Simulation summary

compound & space group & theory & remark & κ$_L$,max/κ$_L$,min at 300 K (HSE06, BTE) & smallest eigenvalue of κ$_{lat}$ (HSE06, phonon BTE, T = 300 K) [W/m·K] & directionally averaged HSE06 κ$_L$ at 300 K [W/m·K] \\
\hline
FeV(PO$_4$)$_2$F$_2$ & P-1 & Boltzmann equation in the hybrid HSE06 & without scattering by spins & 2.36 & 2.80 & 4.35 \\